Zn in place of Ga at the interface of ErAs(001) on GaAs(001), ending in As, 1.56×10¹⁴ per cm² / r2SCAN (remark: an idealized interface; this method failed its lab check on Si and Ge) / dopant energy on the Ga sublattice deep inside GaAs, relative to the primary interface site: 0.06 eV / substitutional impurity energy on the gallium site in the sixth atomic plane of GaAs, referenced to the principal interface site: 0.08 eV / E(Ga site, 4th atomic layer of GaAs) − E(main interface site): 0.00 eV / E_rel (Ga site, GaAs atomic layer 2, main interface site = 0): 0.10 eV
interstitial fluorine segregated at the ScSi(010)/Si(001) interface, 1.69·10¹⁴ at./cm² / HSE06 (remark: an idealized interface; the same calculation in r2SCAN failed its lab check) / energy of an interstitial in Si away from the interface, relative to the main interface site: 2.17 eV / ΔE (interface interstitial minus main interface site): 0.00 eV / energy of an interstitial in ScSi away from the interface, relative to the main interface site: -0.07 eV
sulfur replacing silicon at the interface between TiSi(111) and Si(001), 1.12·10¹⁴ at./cm² / r2SCAN (remark: a lone dopant may differ; an idealized interface; this method failed its lab check) / E_rel (Si site, TiSi atomic layer 2, main interface site = 0): 0.00 eV / dopant energy on the Si sublattice deep inside TiSi, relative to the primary interface site: 1.12 eV
Cl as an interstitial at the interface of SiO2 on Si(110), graded model, 1.59×10¹⁴ per cm² / r2SCAN (remark: energies inside the insulator are largely the cost of charging the slab; a lone dopant may differ; an idealized interface; this method failed its lab check) / energy of an interstitial in Si away from the interface, relative to the main interface site: 2.90 eV / E(X_O, interface) − E(X, main interface site): 0.02 eV / ΔE (interface interstitial minus main interface site): 0.00 eV / dopant energy on the O sublattice deep inside SiO2, relative to the primary interface site: 1.44 eV / energy of an interstitial in SiO2 away from the interface, relative to the main interface site: 1.89 eV
Ga substituting for Si at the Al(001)/Si(001) interface, 1.69·10¹⁴ at./cm² / HSE06 (remark: another sort of site lies lower; the contact is strongly strained; an idealized interface; the same calculation in r2SCAN failed its lab check) / energy change on moving the impurity from the main interface site to a substitutional site in the silicon interior: 0.88 eV / dopant energy on the Si lattice site in the third Si atomic layer from the interface, relative to the primary interface site: 0.53 eV / E(Si site, 1st atomic layer of Si) − E(main interface site): 0.00 eV / E(Al site, 1st atomic layer of Al) − E(main interface site): -0.33 eV